Calculated properties

With r2SCAN+rVV10, we obtain for C<sub>28</sub>H<sub>22</sub>Cd<sub>3</sub>O<sub>20</sub>P<sub>4</sub> (P-1, No. 2) a unit-cell volume of 799.3 Å³ and a number of atoms in the cell of 77. Calculations on HfS<sub>2</sub>Te<sub>2</sub>W (P-6m2, No. 187) with PBE+D3(BJ) yield a unit cell volume (6 atoms) of 135.4 Å³. With PET-MAD-S 1.6+D3(BJ) (machine-learned potential), we obtain for InScSe<sub>3</sub> (Cmc2<sub>1</sub>, No. 36) a unit-cell volume of 508.4 Å³ and a number of formula units Z of 4. With DFT (PBEsol), we obtain for stannite-type CoCu<sub>2</sub>S<sub>4</sub>Sn a unit-cell volume (16 atoms) of 297.8 Å³. Calculations on Cr<sub>2</sub>InSr<sub>2</sub> (C2/c, No. 15) with DFT (PBE) yield a volume of the unit cell (20 atoms) of 586.4 Å³ and a volume per atom of 29.32 Å³. Calculations on Cl<sub>9</sub>CrMo<sub>2</sub> (P1, No. 1) with r2SCAN meta-GGA yield a unit cell volume of 274.6 Å³ and a number of atoms in the cell of 12. Calculations on krieselite (Al<sub>2</sub>F<sub>2</sub>GeO<sub>4</sub>) with HSE06 hybrid DFT yield a cell volume V of 366.5 Å³ and a number of formula units Z of 4. With DFT-LDA, we obtain for HgTe (F-43m, No. 216) a unit cell volume (Z = 4) of 269.1 Å³. Calculations on Co<sub>4</sub>Fe (I4/mmm, No. 139) with r2SCAN meta-GGA yield a unit cell volume of 111.6 Å³ and a number of formula units Z of 2. Calculations on CdO<sub>5</sub>SiTi (C2/c, No. 15) with HSE06+D3 yield a volume of the conventional unit cell (32 atoms) of 355.8 Å³. With r2SCAN meta-GGA, we obtain for Y247 (Ba<sub>4</sub>Cu<sub>7</sub>O<sub>15</sub>Y<sub>2</sub>) a volume of the unit cell (56 atoms) of 746.5 Å³. Calculations on Pt2AlO6 (P42/mnm) with r2SCAN meta-GGA yield a cell volume (18 atoms) of 182.9 Å³ and a volume per atom of 10.16 Å³. Calculations on Ca<sub>2</sub>GeLaP (P4mm, No. 99) with SevenNet-0 (machine-learned potential) (remark: doubtful: it relaxed to a cell whose proportions differ from the given one's by over 8%) yield a unit cell volume of 165.1 Å³ and a number of formula units Z of 1. Calculations on C<sub>15</sub>H<sub>8</sub>O<sub>4</sub> (P-1, No. 2) with r2SCAN+rVV10 yield a unit cell volume of 517.3 Å³, a number of atoms in the cell of 54 and a volume per atom of 9.580 Å³. Calculations on Pb<sub>2</sub>Pd (I4/mcm, No. 140) with OFR2 yield a volume of the unit cell of 276.2 Å³ and a number of atoms in the cell of 12. With r2SCAN+SOC, we obtain for Ga3SeS (P2/m) a unit cell volume of 202.2 Å³, a number of atoms in the cell of 10 and a volume per atom of 20.22 Å³.